According to r2SCAN + SOC, cubic Ba2SrSeO6 in Fm-3m, cubic has a split-off energy Δso of 0.018 eV, a spin-orbit-induced spin splitting in the valence band of 0.00 meV, a linear-in-k valence-band spin-splitting parameter of 0.00 eV Å, a CB spin splitting of 0.00 meV and a spin-splitting coefficient αCB of 0.00 eV Å.
According to r2SCAN + SOC, CuGaI3Cl in P1 has a split-off energy Δso of 0.25 eV, a spin-orbit-induced spin splitting in the valence band of 13 meV, a linear-in-k valence-band spin-splitting parameter of 0.27 eV Å, a CB spin splitting of 23 meV and a spin-splitting coefficient αCB of 0.27 eV Å.
According to r2SCAN + SOC, Li2ZnSiSe4 in I-4 has a split-off energy Δso of 0.37 eV, a spin-orbit-induced spin splitting in the valence band of 0.00 meV, a linear-in-k valence-band spin-splitting parameter of 0.09 eV Å and a CB spin splitting of 0.00 meV.
According to r2SCAN + SOC, Ca2ZnAs2 in Ibam has a split-off energy Δso of 0.27 eV, a spin-orbit-induced spin splitting in the valence band of 0.00 meV, a linear-in-k valence-band spin-splitting parameter of 0.00 eV Å, a CB spin splitting of 0.00 meV and a spin-splitting coefficient αCB of 0.00 eV Å.